Simulation summary

r²SCAN run on KGd(SO4)2·H2O (space group P21/c) finished: energy distance to the next-lowest conduction band with the same spin orientation = 0.00 eV, separation between the spin-up and spin-down conduction band minima = 1.46 eV, hole effective mass mh* = 35 mₑ, valence band DOS mass = 18 mₑ, valence-band effective DOS at room temperature = 1.9e+21 per cm³, splitting between the top valence band and the next same-spin band = 0.00 eV